Calculated properties

sodium nitrite (space group Amm2, #38) by LAK -> volume of the unit cell (Z = 2) 98.35 Å³